DFT results

Q: What does r²SCAN give for TlBi2CuS4 (Cm, no. 8)?
A: The unit-cell volume is 402.6 Å³ and the number of atoms in the cell is 16.